Simulation summary

Q: What does PBEsol+DMFT give for Co4Ni (Immm) (+1% isotropic strain within the (100) plane)?
A: The electronic heat capacity coefficient γ is 71.75 mJ/(mol K²).

Q: What does PBEsol+DMFT give for AlCr (P4/nmm)?
A: The electronic heat capacity coefficient γ is 2.802 mJ/(mol K²).

Task: estimate the PBEsol+DMFT result for BaLaO5V2 (P4/mmm).
Answer: electronic heat capacity coefficient γ 77.625 mJ/(mol K²)

Q: What does PBEsol+DMFT give for GaVZn (P63/mmc)?
A: The electronic heat capacity coefficient γ is 29.076 mJ/(mol K²).